DFT results

## Mn3CAs (space group #63)
r²SCAN results
energy above hull: 61 meV/atom
cohesive energy: 4.22 eV/atom
states at Fermi level: 0.36 per eV per atom
unenhanced Sommerfeld coefficient: 4.25 mJ/(mol K²)
density: 6.77 g/cm³

## Al2GaPt9 (space group #123)
r²SCAN results
energy above hull: 16 meV/atom
cohesive energy: 5.73 eV/atom
states at Fermi level: 0.69 per eV per atom
unenhanced Sommerfeld coefficient: 19.4 mJ/(mol K²)
density: 17.59 g/cm³
formation energy with spin-orbit coupling: -0.611 eV/atom

## AuAgPd2 (space group #123)
r²SCAN results
energy above hull: 8 meV/atom
cohesive energy: 3.72 eV/atom
states at Fermi level: 0.48 per eV per atom
unenhanced Sommerfeld coefficient: 4.52 mJ/(mol K²)
density: 13.36 g/cm³
formation energy with spin-orbit coupling: -0.099 eV/atom

## TlMn3Se5 (space group C2/m)
r²SCAN results
energy above hull: 7 meV/atom
cohesive energy: 3.44 eV/atom
states at Fermi level: 0.40 per eV per atom
unenhanced Sommerfeld coefficient: 8.55 mJ/(mol K²)
density: 6.15 g/cm³
formation energy with spin-orbit coupling: -0.713 eV/atom

## Sn6In12Ag (space group #148)
r²SCAN results
energy above hull: 100 meV/atom
cohesive energy: 2.61 eV/atom
states at Fermi level: 0.43 per eV per atom
unenhanced Sommerfeld coefficient: 19.2 mJ/(mol K²)
density: 7.27 g/cm³
formation energy with spin-orbit coupling: 0.092 eV/atom

## Pt3Ni (space group #59)
r²SCAN results
energy above hull: 93 meV/atom
cohesive energy: 5.43 eV/atom
states at Fermi level: 1.15 per eV per atom
unenhanced Sommerfeld coefficient: 10.84 mJ/(mol K²)
density: 18.55 g/cm³
formation energy with spin-orbit coupling: -0.006 eV/atom

## Pd6VMg (space group #123)
r²SCAN results
energy above hull: 0.0 meV/atom
cohesive energy: 4.27 eV/atom
states at Fermi level: 0.65 per eV per atom
unenhanced Sommerfeld coefficient: 12.24 mJ/(mol K²)
density: 10.01 g/cm³

## SnAgSc2 (space group #123)
r²SCAN results
energy above hull: 86 meV/atom
cohesive energy: 4.04 eV/atom
states at Fermi level: 0.67 per eV per atom
unenhanced Sommerfeld coefficient: 6.28 mJ/(mol K²)
density: 6.18 g/cm³
formation energy with spin-orbit coupling: -0.492 eV/atom

## La4AsPS2 (space group #10)
r2SCAN+rVV10 results
energy above hull: 3 meV/atom
cohesive energy: 5.90 eV/atom
states at Fermi level: 0.36 per eV per atom
unenhanced Sommerfeld coefficient: 6.72 mJ/(mol K²)
density: 5.60 g/cm³

## Au6CaSr5 (space group #71)
r²SCAN results
energy above hull: 63 meV/atom
cohesive energy: 3.40 eV/atom
states at Fermi level: 0.68 per eV per atom
unenhanced Sommerfeld coefficient: 19.3 mJ/(mol K²)
density: 8.55 g/cm³
formation energy with spin-orbit coupling: -0.756 eV/atom

## Ga2Nb4N (space group #55)
r²SCAN results
energy above hull: 130 meV/atom
cohesive energy: 5.76 eV/atom
states at Fermi level: 0.42 per eV per atom
unenhanced Sommerfeld coefficient: 6.93 mJ/(mol K²)
density: 7.93 g/cm³

## ZnIr2W (space group #123)
r²SCAN results
energy above hull: 0.0 meV/atom
cohesive energy: 6.26 eV/atom
states at Fermi level: 0.42 per eV per atom
unenhanced Sommerfeld coefficient: 4.00 mJ/(mol K²)
density: 18.42 g/cm³
formation energy with spin-orbit coupling: -0.317 eV/atom

## RhAgBa2O6 (space group #87)
r²SCAN results
energy above hull: 49 meV/atom
cohesive energy: 4.51 eV/atom
states at Fermi level: 0.20 per eV per atom
unenhanced Sommerfeld coefficient: 4.6 mJ/(mol K²)
density: 6.79 g/cm³

## ZnRh4Y3 (space group #123)
r²SCAN results
energy above hull: 55 meV/atom
cohesive energy: 5.19 eV/atom
states at Fermi level: 0.32 per eV per atom
unenhanced Sommerfeld coefficient: 6.08 mJ/(mol K²)
density: 8.48 g/cm³

## ZnPt2Pd9 (space group #123)
r²SCAN results
energy above hull: 13 meV/atom
cohesive energy: 4.27 eV/atom
states at Fermi level: 1.24 per eV per atom
unenhanced Sommerfeld coefficient: 35.2 mJ/(mol K²)
density: 13.18 g/cm³
formation energy with spin-orbit coupling: -0.132 eV/atom

## Ni4Ga3 (space group R-3)
r²SCAN results
energy above hull: 42 meV/atom
cohesive energy: 4.21 eV/atom
states at Fermi level: 0.52 per eV per atom
unenhanced Sommerfeld coefficient: 8.61 mJ/(mol K²)
density: 9.00 g/cm³